Calculated properties

r2SCAN run on orthorhombic IrB2 (Pmmn), P = 15 GPa finished: density of states within about 0.2 eV of the Fermi level = 0.250 states/eV per atom
HSE06 run on tetragonal Mg2Zr2Zn (I4/mmm) finished: density of states within about 0.2 eV of the Fermi level = 0.555 states/eV per atom
PBEsol run on AgSn2Sb (P4/mmm) finished: density of states within about 0.2 eV of the Fermi level = 0.477 states/eV per atom, mean Fermi velocity = 10.55 10⁵ m/s
HSE06 run on cubic Ca2AuGa (Fm-3m) finished: density of states within about 0.2 eV of the Fermi level = 0.479 states/eV per atom, mean Fermi velocity = 9.435 10⁵ m/s